{"formula": "NaH₂PO₄·2H₂O", "sg": "P2₁2₁2₁", "xc": "r²SCAN", "dE_g/dP [meV/GPa]": 153, "calculated hydrostatic deformation potential of the gap (dE_g/dlnV) [eV]": -3.84, "calculated rate of change of the minimum vertical gap with the natural logarithm of volume [eV]": -3.84, "hydrostatic bulk modulus [GPa]": 25.0}
{"formula": "NaCl-type TmN", "xc": "r²SCAN", "remark": "4f levels left out", "dE_g/dP [meV/GPa]": -12.2, "calculated hydrostatic deformation potential of the gap (dE_g/dlnV) [eV]": 2.31, "calculated rate of change of the minimum vertical gap with the natural logarithm of volume [eV]": 3.05, "hydrostatic bulk modulus [GPa]": 188}
{"formula": "NiAs₂O₆", "sg": "P-31m", "xc": "r²SCAN+U", "dE_g/dP [meV/GPa]": 34.6, "calculated hydrostatic deformation potential of the gap (dE_g/dlnV) [eV]": -5.67, "calculated rate of change of the minimum vertical gap with the natural logarithm of volume [eV]": -6.50, "log-log slope of magnetic moment versus volume": -0.02, "hydrostatic bulk modulus [GPa]": 164}
{"formula": "Cs₂TeO₃", "sg": "P321", "xc": "r²SCAN+rVV10", "dE_g/dP [meV/GPa]": -21.2, "calculated hydrostatic deformation potential of the gap (dE_g/dlnV) [eV]": 0.50, "calculated rate of change of the minimum vertical gap with the natural logarithm of volume [eV]": 0.33, "hydrostatic bulk modulus [GPa]": 23.7}
{"formula": "GaInCu₂Se₄", "sg": "I-42m", "xc": "r²SCAN", "dE_g/dP [meV/GPa]": 49.3, "calculated hydrostatic deformation potential of the gap (dE_g/dlnV) [eV]": -3.24, "calculated rate of change of the minimum vertical gap with the natural logarithm of volume [eV]": -3.24, "hydrostatic bulk modulus [GPa]": 65.7}
{"formula": "PdK₂Cl₄", "sg": "P4/mmm", "xc": "r²SCAN+rVV10", "dE_g/dP [meV/GPa]": -77.0, "calculated hydrostatic deformation potential of the gap (dE_g/dlnV) [eV]": 1.32, "calculated rate of change of the minimum vertical gap with the natural logarithm of volume [eV]": 0.92, "hydrostatic bulk modulus [GPa]": 17.1}
{"formula": "Rb3K2IO6", "sg": "C2/m", "xc": "r²SCAN", "dE_g/dP [meV/GPa]": 118, "calculated hydrostatic deformation potential of the gap (dE_g/dlnV) [eV]": -4.72, "calculated rate of change of the minimum vertical gap with the natural logarithm of volume [eV]": -4.50, "hydrostatic bulk modulus [GPa]": 40.0}
{"formula": "ZrGeTeSe₃", "sg": "Cmc2₁", "xc": "r²SCAN+rVV10", "dE_g/dP [meV/GPa]": -81.9, "calculated hydrostatic deformation potential of the gap (dE_g/dlnV) [eV]": 2.04, "calculated rate of change of the minimum vertical gap with the natural logarithm of volume [eV]": 2.47, "hydrostatic bulk modulus [GPa]": 24.9}
{"formula": "Tb₂O₇Se₂", "sg": "P4₂/ncm", "xc": "r²SCAN", "remark": "4f levels left out", "dE_g/dP [meV/GPa]": -52.9, "calculated hydrostatic deformation potential of the gap (dE_g/dlnV) [eV]": 6.10, "calculated rate of change of the minimum vertical gap with the natural logarithm of volume [eV]": 6.10, "hydrostatic bulk modulus [GPa]": 115}
{"formula": "In₂MnBiS₆", "sg": "P2₁/m", "xc": "r²SCAN+rVV10", "dE_g/dP [meV/GPa]": -54.7, "calculated hydrostatic deformation potential of the gap (dE_g/dlnV) [eV]": 1.94, "calculated rate of change of the minimum vertical gap with the natural logarithm of volume [eV]": 1.68, "log-log slope of magnetic moment versus volume": 0.22, "hydrostatic bulk modulus [GPa]": 35.5}
{"formula": "ordered CaSe₀.₅S₀.₅", "sg": "R-3m", "xc": "r²SCAN", "dE_g/dP [meV/GPa]": -42.5, "calculated hydrostatic deformation potential of the gap (dE_g/dlnV) [eV]": 2.40, "calculated rate of change of the minimum vertical gap with the natural logarithm of volume [eV]": 1.41, "hydrostatic bulk modulus [GPa]": 56.4}
{"formula": "BeNaAsO₄", "sg": "I-4", "xc": "r²SCAN", "dE_g/dP [meV/GPa]": 53.6, "calculated hydrostatic deformation potential of the gap (dE_g/dlnV) [eV]": -3.45, "calculated rate of change of the minimum vertical gap with the natural logarithm of volume [eV]": -5.08, "hydrostatic bulk modulus [GPa]": 64.5}
{"formula": "CoSr₂BaO₅", "sg": "I4/mcm", "xc": "r²SCAN+U", "dE_g/dP [meV/GPa]": -19.0, "calculated hydrostatic deformation potential of the gap (dE_g/dlnV) [eV]": 1.65, "calculated rate of change of the minimum vertical gap with the natural logarithm of volume [eV]": 1.65, "log-log slope of magnetic moment versus volume": 0.08, "hydrostatic bulk modulus [GPa]": 86.8}
{"formula": "C7H4S3", "sg": "C2/c", "xc": "r²SCAN+rVV10", "dE_g/dP [meV/GPa]": -105, "calculated hydrostatic deformation potential of the gap (dE_g/dlnV) [eV]": 1.32, "calculated rate of change of the minimum vertical gap with the natural logarithm of volume [eV]": 1.42, "hydrostatic bulk modulus [GPa]": 12.6}
{"formula": "ZnCu₂TeO₆", "sg": "C2/c", "xc": "r²SCAN", "dE_g/dP [meV/GPa]": 11.6, "calculated hydrostatic deformation potential of the gap (dE_g/dlnV) [eV]": -1.53, "calculated rate of change of the minimum vertical gap with the natural logarithm of volume [eV]": -1.71, "log-log slope of magnetic moment versus volume": -0.01, "hydrostatic bulk modulus [GPa]": 132}
{"formula": "WV₂Se₄S₂", "sg": "P3m1", "xc": "r²SCAN+rVV10", "dE_g/dP [meV/GPa]": -63.0, "calculated hydrostatic deformation potential of the gap (dE_g/dlnV) [eV]": 2.05, "calculated rate of change of the minimum vertical gap with the natural logarithm of volume [eV]": -0.87, "log-log slope of magnetic moment versus volume": 0.39, "hydrostatic bulk modulus [GPa]": 32.5}
{"formula": "Bi₄Au₃Sm₃", "sg": "I-43d", "xc": "r²SCAN+rVV10", "remark": "4f levels left out", "dE_g/dP [meV/GPa]": 26.6, "calculated hydrostatic deformation potential of the gap (dE_g/dlnV) [eV]": -2.14, "calculated rate of change of the minimum vertical gap with the natural logarithm of volume [eV]": -1.60, "hydrostatic bulk modulus [GPa]": 80.5}
{"formula": "GaAg₂BO₄", "sg": "I-4", "xc": "r²SCAN", "dE_g/dP [meV/GPa]": 3.7, "calculated hydrostatic deformation potential of the gap (dE_g/dlnV) [eV]": -0.56, "calculated rate of change of the minimum vertical gap with the natural logarithm of volume [eV]": -1.00, "hydrostatic bulk modulus [GPa]": 152}
{"formula": "GeF3", "sg": "R-3", "xc": "r²SCAN", "dE_g/dP [meV/GPa]": 76.1, "calculated hydrostatic deformation potential of the gap (dE_g/dlnV) [eV]": -1.41, "calculated rate of change of the minimum vertical gap with the natural logarithm of volume [eV]": -0.23, "hydrostatic bulk modulus [GPa]": 18.5}
{"formula": "BiCsGeS₄", "sg": "P2₁/c", "xc": "r²SCAN+rVV10", "dE_g/dP [meV/GPa]": -103, "calculated hydrostatic deformation potential of the gap (dE_g/dlnV) [eV]": 2.13, "calculated rate of change of the minimum vertical gap with the natural logarithm of volume [eV]": 1.67, "hydrostatic bulk modulus [GPa]": 20.6}
{"formula": "NbCsF₆", "sg": "R-3", "xc": "r²SCAN", "dE_g/dP [meV/GPa]": -7.9, "calculated hydrostatic deformation potential of the gap (dE_g/dlnV) [eV]": 0.11, "calculated rate of change of the minimum vertical gap with the natural logarithm of volume [eV]": 0.26, "hydrostatic bulk modulus [GPa]": 14.0}
{"formula": "ErLaS₃", "sg": "P2₁/m", "xc": "r²SCAN", "remark": "4f levels left out", "dE_g/dP [meV/GPa]": -38.0, "calculated hydrostatic deformation potential of the gap (dE_g/dlnV) [eV]": 3.02, "calculated rate of change of the minimum vertical gap with the natural logarithm of volume [eV]": 3.02, "hydrostatic bulk modulus [GPa]": 79.5}
{"formula": "AgTiO(PO4)", "sg": "C2/c", "xc": "r²SCAN", "dE_g/dP [meV/GPa]": -7.7, "calculated hydrostatic deformation potential of the gap (dE_g/dlnV) [eV]": 0.88, "calculated rate of change of the minimum vertical gap with the natural logarithm of volume [eV]": 1.58, "hydrostatic bulk modulus [GPa]": 115}
{"formula": "perovskite NiYbO₃", "sg": "P2₁/c", "xc": "r²SCAN+U", "dE_g/dP [meV/GPa]": 2.9, "calculated hydrostatic deformation potential of the gap (dE_g/dlnV) [eV]": -0.57, "calculated rate of change of the minimum vertical gap with the natural logarithm of volume [eV]": -0.71, "log-log slope of magnetic moment versus volume": 0.80, "hydrostatic bulk modulus [GPa]": 195}